Hg2GeBi4 in Pm, no. 6; r2SCAN+rVV10; unit-cell volume (70 atoms): 2203 Å³; volume per atom: 31.47 Å³
CsVN2 in Fd-3m, no. 227; OFR2; unit-cell volume (32 atoms): 572.5 Å³